crystal & space group & theory & magnetocrystalline anisotropy K [MJ/m³] & E_MAE [meV per magnetic atom] & magnetic hardness parameter & upper bound on (BH)_max [kJ/m³] & spin magnetization μ₀M [T] \\
\hline
Fe3Te4 & R-3 & r²SCAN + SOC & 0.20 & 0.068 & 0.98 & 52 & 0.51 \\